First-principles data

Q: What does r²SCAN give for Mn₂PdAl₃ (space group No. 123) (AFM, alternating (100) planes)?
A: The net moment is 0.00 μB/atom.

Task: estimate the r²SCAN+rVV10 result for AgBi₂F₁₂ (space group No. 2).
Answer: energy above hull 0.0 meV/atom, cohesive energy 3.13 eV/atom, density 5.86 g/cm³ and formation energy with spin-orbit coupling -1.807 eV/atom